Computed values

Compound; Symmetry; Case; Theory; Remark; Result
CaLaAgFeO6; P1; -; r2SCAN+U; -; "electron DOS effective mass 2.8 mₑ; effective density of states at the conduction band edge at 300 K 1.2e+20 cm^-3; separation between the lowest conduction band and the next one of the same spin 0.06 eV; effective mass of holes 1.9 mₑ; hole density-of-states effective mass 3.5 mₑ; N_V (300 K) 1.6e+20 cm^-3"
monoclinic C8H6S2; P21/c, No. 14; sheared by +1.2% between the [001] and [010] axes; r2SCAN+D3(BJ); without LO-TO splitting; highest-frequency Γ mode without LO–TO splitting 3247 1/cm
Mo6InS8 Chevrel phase; -; (01-12) slab, S-terminated, with half a plane of S and Mo beneath; DFT-r2SCAN; -; workfunction 5.36 eV
rhombohedral Ti4C3; R3m, No. 160; -; DFT (LDA); doubtful: it includes the strain energy of another functional's geometry; formation enthalpy -0.81 eV/atom
orthorhombic PdYGe; Imm2, No. 44; -; DFT-r2SCAN; -; K_0 105 GPa
hexagonal TaTmB4; P6/mmm, No. 191; -; DFT-r2SCAN; -; mean atomic volume 10.1 Å³/atom
rhombohedral TlSeO4; R32, No. 155; -; DFT-r2SCAN; -; valence-band separation E_v1 − E_v2 0.39 eV
tetragonal Mn2USi2; I4/mmm, No. 139; -; DFT-r2SCAN; -; density of states at the Fermi level 0.38 per eV per atom
orthorhombic Cs2P2Se6; Immm, No. 71; at T = 300 K; r2SCAN+rVV10; -; "v_median of heat carriers along the axis of smallest κ 0.97 km/s; median τ_ph (heat carriers, lowest-κ direction) 7.8 ps"
orthorhombic Al2CuAg; Pmm2, No. 25; at the lattice parameters of AgCuZn2; WC; -; "near-Fermi-level density of states (DOS, window half-width ≈ 0.2 eV) 0.217 states/eV per atom; ⟨v_F⟩ 7.530 10⁵ m/s"
rhombohedral Mn2Sr3O6; R-3c, No. 167; -; r2SCAN+U shifted to the HSE06 gap; -; "n(E ⊥ c) at 589 nm 2.09; refractive index at 589 nm for light polarized along c 2.23"
monoclinic GeOSe; P21/c, No. 14; -; r2SCAN+rVV10; -; "elastic modulus c44 9.6 GPa; elastic modulus c55 20.1 GPa; elastic modulus c66 13.2 GPa; elastic modulus c15 -8.7 GPa; elastic modulus c25 -0.6 GPa; elastic modulus c35 -8.0 GPa"
Zr(PO4)F; C2/c; holes; r2SCAN+SOC; The holes are so heavy that they may hop rather than move in bands, which the calculation assumes; "Seebeck coefficient S at T = 900 K and doping concentration 1e+18 cm⁻³ 874 μV/K; Seebeck coefficient S at T = 900 K and doping concentration 1e+19 cm⁻³ 676 μV/K; Seebeck coefficient S at T = 900 K and doping concentration 1e+20 cm⁻³ 478 μV/K; Seebeck coefficient S at T = 900 K and doping concentration 1e+21 cm⁻³ 280 μV/K"
rhombohedral In3NiNa4O8; R-3m, No. 166; -; r2SCAN+U; -; Ni local moment 1.36 Bohr magnetons
NaAlP2Se3S3; P1; -; HSE06+D3; -; mean atomic volume 22.9 Å³/atom
trigonal SnMn2Tl3F9; P-3m1, No. 164; -; r2SCAN+U; -; "electric field gradient V_zz at Mn 0.47 ×10²¹ V/m²; EFG asymmetry parameter η at the Mn site 0.00; Mn quadrupolar coupling constant C_Q (absolute value) 3.73 MHz; maximum manganese nuclear quadrupole resonance (NQR) frequency 1.12 MHz; electric field gradient V_zz at Sn -3.10 ×10²¹ V/m²; EFG asymmetry parameter η at the Sn site 0.00"
Pd3In2Sb; Cmcm; -; DFT-r2SCAN; -; "spectral extent of optical hyperbolicity 0.00 eV; mean ε2 over 800–2500 nm (interband only, no Drude term) 41"
orthorhombic CuMg2Ca; Cmcm, No. 63; -; DFT-r2SCAN; -; "Re(ε) at 633 nm -8.9; optical dielectric constant (imaginary part, 633 nm) 13"
tetragonal BiInMg4; P4/mmm, No. 123; -; DFT-r2SCAN; -; "average volume of magnesium atoms by Bader partitioning 8.9 Å3; average volume of indium atoms by Bader partitioning 63.6 Å3; average volume of bismuth atoms by Bader partitioning 61.6 Å3"
cubic Fe4UP12; Im-3, No. 204; -; r2SCAN and PBEsol+U; -; highest polar LO phonon frequency 454 1/cm
BiNi2Te3; C2/m; -; r2SCAN+rVV10; -; theoretical fundamental gap including spin–orbit effects 0.00 eV
monoclinic Sn6S5; C2/m, No. 12; -; G0W0@HSE06 with spin-orbit coupling; -; "E_inv (G0W0, negative for inverted bands) 0.63 eV; G₀W₀ margin of the topological class 0.63 eV"
orthorhombic Cd3Mg2Se2Te3; Imm2, No. 44; pressure: 8 GPa; DFT-PBEsol; without LO-TO splitting; highest-frequency Γ mode without LO–TO splitting 353 1/cm
BaAl2TiO6; R-3; -; rigid-ion Morse (force field); -; mean atomic volume 13.7 Å³/atom
WO(P2O7); C2/m; electrons; HSE06+SOC; -; "Seebeck coefficient S at T = 300 K and doping concentration 1e+18 cm⁻³ -650 μV/K; Seebeck coefficient S at T = 300 K and doping concentration 1e+19 cm⁻³ -453 μV/K; Seebeck coefficient S at T = 300 K and doping concentration 1e+20 cm⁻³ -262 μV/K; Seebeck coefficient S at T = 300 K and doping concentration 1e+21 cm⁻³ -104 μV/K"
tetragonal Rh2YP2; P4/nmm, No. 129; -2% strain applied along the [001] axis; DFT-r2SCAN; -; theoretical band gap E_g 0.00 eV
orthorhombic Ga2Ru; Fddd, No. 70; pressure: 3 GPa; v2-sregTM; -; theoretical minimum direct band gap 1.088 eV
MoP(10-10) (P-6m2) on top of Sb2S3(100) (Pnma); -; -; r2SCAN+rVV10; this method failed a lab check: work of separation; work of separation per unit area 0.330 J/m^2
rhombohedral InZr4C2; R-3m, No. 166; -; DFT-r2SCAN; -; "reflectance trough wavelength 510 nm; dip reflectivity R_dip 42 %"
rhombohedral Al7As2Sb5; R3m, No. 160; -; DFT-PBEsol; -; "harmonic mean of the directional hole effective masses 0.191 mₑ; shear modulus (VRH average) 30.95 GPa; VRH-averaged elastic modulus E 78.69 GPa; C11 103.3 GPa; C12 36.02 GPa"
monoclinic NbGaSrO5; C2/c, No. 15; negative charge carriers (e⁻); HSE06+SOC; -; "Seebeck coefficient S at T = 300 K and doping concentration 1e+18 cm⁻³ -516 μV/K; Seebeck coefficient S at T = 300 K and doping concentration 1e+19 cm⁻³ -322 μV/K; Seebeck coefficient S at T = 300 K and doping concentration 1e+20 cm⁻³ -154 μV/K; Seebeck coefficient S at T = 300 K and doping concentration 1e+21 cm⁻³ -79 μV/K"
dietzeite (Ca2CrO4(IO3)2·H2O); -; -; r2SCAN shifted to the HSE06 gap; -; "threshold energy for direct absorption of 1 per micrometer 4.26 eV; theoretical absorption edge offset above E_g 0.00 eV; threshold energy for direct absorption of 10 per micrometer 4.35 eV; 589 nm absorption coefficient due to k-conserving transitions 0.00 per μm; ideal solar conversion efficiency of a 0.5 micron thick PV cell without phonon-assisted absorption 0.0 %"